First-principles data

According to DFT-HSE06, Ir5 Re1 [Cmmm] has a lowest optical phonon at the zone centre (negative if imaginary) of 94.13 cm⁻¹.
At the DFT-r2SCAN level, Al1 Fe1 Zr1 [Imma] shows an elastic constant (C44) of 95.0 GPa, an elastic constant (C55) of 83.9 GPa and an elastic constant (C66) of 79.3 GPa.
At the r2SCAN with HSE06 band edges level, a N-site vacancy in α-silicon nitride (position 2a, x/a = 0, y/b = 0, z/c = 0.29) shows a transition level above valence band (-2/-3) of 5.43 eV and a transition level below conduction band (-2/-3) of 0.71 eV.
At the DFT-HSE06 level, interstitial Zr in orthorhombic zirconium tungstate phosphate shows a transition level above valence band (+4/+3) of 3.19 eV, a transition level below conduction band (+4/+3) of 2.08 eV, a transition level above valence band (+3/+2) of 3.93 eV and a transition level below conduction band (+3/+2) of 1.35 eV.